Simulation summary

According to r2SCAN meta-GGA, the interface between Zr₃Nb and a-HfSiO₄ (remark: a learned potential made the glass) has a vacuum work function of the separated metal slab of 3.286 eV and an unrelaxed work of separation of 2.818 J/m². At the r2SCAN meta-GGA level, Re3Sc on amorphous ZrO2 (remark: a learned potential made the glass) shows a vacuum work function of the separated metal slab of 3.267 eV and an unrelaxed work of separation of 4.062 J/m². According to r2SCAN meta-GGA, the interface between crystalline AlNb and a-Al₂O₃, with 7 interfacial O atoms per nm² (remark: a learned potential made the glass) has a vacuum work function of the separated metal slab of 4.306 eV and an unrelaxed work of separation of 2.096 J/m². According to r2SCAN meta-GGA, the interface between Zr and a-HfSiO₄ (remark: a learned potential made the glass) has a vacuum work function of the separated metal slab of 3.30 eV and an unrelaxed work of separation of 2.71 J/m². At the r2SCAN meta-GGA level, the interface between largely disordered AlBe and a-ZrO₂, with 7 interfacial O atoms per nm² (remark: a learned potential made the glass) shows a vacuum work function of the separated metal slab of 4.115 eV.